With r2SCAN with HSE06's opening, we obtain for the amorphous-SiO$_2$/mostly crystalline HfO$_2$ interface with a layer of calcium oxide (remark: a learned potential made the glass) a calculated slab bandgap of 4.898 eV. Calculations on a-SiO$_2$/largely crystalline HfO$_2$ with a mixed PrO_x–PO_x layer (75% Pr, 25% P) with r2SCAN with HSE06's opening (remark: a learned potential made the glass; 4f levels left out) yield a calculated slab bandgap of 4.954 eV. Calculations on a-SiO$_2$/largely crystalline HfO$_2$ with a mixed HoO_x–LuO_x layer (50% Ho, 50% Lu) with r2SCAN with HSE06's opening (remark: a learned potential made the glass; 4f levels left out) yield a calculated slab bandgap of 4.956 eV.